N12-SX predicts that a sheet of TeO3 in C2/m (2 layers) has an effective mass of electrons of 0.45 mₑ. r2SCAN gives Cs2UO4 in I4/mmm (at 300 K) a median phonon mean free path for heat conduction of 12 nm, a median phonon group velocity (heat-carrying modes) of 2.1 km s⁻¹ and a τ_median of heat-conducting phonons of 7.2 ps.